Mn4B3 (No. 62) by r2SCAN → electrons per atom (filled shells, Mn 3d) 5.8, band centre from the Fermi level (filled shells, Mn 3d) -2.50 eV, electrons per atom (filled shells, B 2p) 2.7, band centre from the Fermi level (filled shells, B 2p) -4.66 eV
ZnTi4C2S (No. 187) by r2SCAN → electrons per atom (filled shells, S 3p) 4.6, band centre from the Fermi level (filled shells, S 3p) -5.05 eV
Bi2ZnPtO6 (P21/c) by r2SCAN → electrons per atom (filled shells, Bi 6s) 1.8, band centre from the valence band top (filled shells, Bi 6s) -8.86 eV, electrons per atom (filled shells, Bi 6p) 1.3, band centre from the valence band top (filled shells, Bi 6p) -4.17 eV, electrons per atom (filled shells, Zn 3d) 9.9, band centre from the valence band top (filled shells, Zn 3d) -5.59 eV
C14H18N4O2 (No. 2) by r2SCAN+rVV10 → electrons per atom (filled shells, C 2p) 2.8, band centre from the valence band top (filled shells, C 2p) -4.93 eV, electrons per atom (filled shells, H 1s) 0.6, band centre from the valence band top (filled shells, H 1s) -6.16 eV, electrons per atom (filled shells, O 2p) 5.1, band centre from the valence band top (filled shells, O 2p) -3.58 eV